Simulation summary

## Sr2Zr7O16 [R-3, #148], self-trapped electron polaron
r²SCAN results
remark: the carrier may be free
self-trapping energy EST: 0.76 eV
level position below the CBM: 1.82 eV
lattice distortion energy: 1.06 eV

## Sc4NiIn3 [P4/mmm, #123]
r²SCAN results
atomic volume: 20.6 Å³/atom

## a-Sb–Te (31 at.% Sb and 69 at.% Te)
r2SCAN+rVV10 results
remark: a learned potential made the glass
mass per unit volume: 5.86 g/cm³

## Pt7Cu3 [C2/m]
r²SCAN results
interband part of Im ε(ω) at a photon energy of 0.5 eV: 163
interband part of Im ε(ω) at a photon energy of 0.75 eV: 112
interband part of Im ε(ω) at a photon energy of 1 eV: 72
interband part of Im ε(ω) at a photon energy of 1.25 eV: 48
interband part of Im ε(ω) at a photon energy of 1.5 eV: 33
interband part of Im ε(ω) at a photon energy of 2 eV: 22

## Hf2PtTe6 [P-3m1, #164]
r2SCAN+D3(BJ) results
lowest optical-branch frequency at the BZ center (negative for an imaginary mode): 19.28 1/cm

## ScZn11Si [C2/m, #12]
r²SCAN results
L*: 87
CIELAB a*: -1
CIE 1976 b* coordinate: -1
chroma C*: 1

## Fe7Ir [I4/mmm, #139]
r²SCAN results
theoretical density: 9.90 g/cm³

## MgH2 [Cmce, #64]
rev-vdW-DF2 results
E_form: -0.17 eV per atom
experiment: MgH2 (P42/mnm): formation enthalpy = -75.3 kJ/mol (298.15 K)

## Fm-3m BaSe(100) on top of Pca21 HfO2(100)
r2SCAN+rVV10 with HSE06 band edges results
valence band lineup (BaSe measured from HfO2): 2.89 eV
conduction band lineup (BaSe measured from HfO2): -0.48 eV

## Ba2LaCoO6 [Fm-3m, #225], +2% biaxial strain in the (001) plane
r²SCAN results
theoretical density: 6.252 g/cm³
average distance from each atom to its closest neighbor: 2.139 Å
min. La–1NN distance: 2.282 Å
distance from lanthanum to the furthest atom in its first coordination sphere: 2.381 Å
out-of-plane strain ε⊥ for the (001) orientation: -0.852 %

## SrP5 [P21, #4]
r²SCAN results
calculated E_gap: 0.72 eV

## DyMgSn [I4/mmm, #139]
r²SCAN results
number of electrons outside the atoms per formula unit: 0.03

## Li2AgAsS4 [I-42m, #121]
r²SCAN results
theoretical density: 3.24 g/cm³
ΔE vs. competing phases: -2 meV atom⁻¹
cohesion energy: 3.28 eV per atom

## Ba2SmOsO6 [Fm-3m, #225]
r²SCAN results
abs(ms) on Os (SOC, no 4f moments): 1.31 μB

## Dy3CuSiSe7 [P63, #173]
r²SCAN results
static relative permittivity: 16.3

## Sr2EuV2O8 [R-3m, #166]
r²SCAN results
atomic volume: 13.9 Å³/atom